Computed values

Calculations on La3Ru2In3 in C2/m, no. 12 with r2SCAN meta-GGA yield a worst-axis resistivity scaling figure of merit ρ0 × λ of 43.0 ×10⁻¹⁶ Ω m². Calculations on CrMo2O6 in Pnnm, no. 58 with r2SCAN+U yield a V/N of 10.9 Å^3/atom. With r2SCAN meta-GGA, we obtain for La2YIn3 in P4/mmm a compression modulus of 54 GPa. Calculations on TiNbZn2 in P4/mmm (+2% uniaxial strain along [100]) with r2SCAN meta-GGA yield a c lattice constant of 3.878 angstrom, a mass density of 7.238 g/cm3, a mean NN distance of 2.770 angstrom, a minimum first-shell coordination distance d_min of Ti of 2.770 angstrom, a longest Ti bond length in the first coordination shell of 2.835 angstrom and a ⟨ε⊥⟩ of -0.647 %. With DFT (PBEsol), we obtain for Co4Au5 in I4/mmm, no. 139 (antiferromagnetic order between adjacent (001) planes) a calculated band gap of 0.00 eV. Calculations on Co5Cu3 in R-3m, no. 166 (+1.5% equibiaxial strain in (0001)) with PBEsol+DMFT yield a max. long-lived d moment (PM state) of 1.113 μB, a max. instantaneous d moment of 1.673 μB and a quasiparticle mass enhancement of 2.706. With r2SCAN meta-GGA, we obtain for Eu(HF2)2 in Fddd, no. 70 a ΔHf of -2.73 eV/atom. With r2SCAN meta-GGA, we obtain for Ag4P2S7 in C2/c, no. 15 a C44 of 11.2 GPa, a C55 of 11.8 GPa, a C66 of 16.9 GPa, a C15 of -5.7 GPa, a C25 of -6.6 GPa and a C35 of -2.7 GPa. Calculations on Sn2P2Se6 (tin selenohypodiphosphate) in R-3, no. 148 (temperature: 600, bands: hse06, carriers: holes, doping: 19) with perturbation theory (r2SCAN) yield an ε∞ used in AMSET of 9.7. Calculations on CaPr3Te4 in Pm-3m with r2SCAN+rVV10 yield a mass density of 6.24 g/cm3, an E_hull (compound itself excluded from the hull) of 19 meV/atom and a density of states at the Fermi level of 0.48 per eV per atom. Calculations on YScCu in P4/nmm, no. 129 with r2SCAN+D3(BJ) yield a ΔHf of -0.16 eV/atom. With DD-r2SCANH, we obtain for CsCrTe2 in R3m, no. 160 (+1% (0001) biaxial strain, out-of-plane dimension fixed) a calculated band gap of 1.01 eV.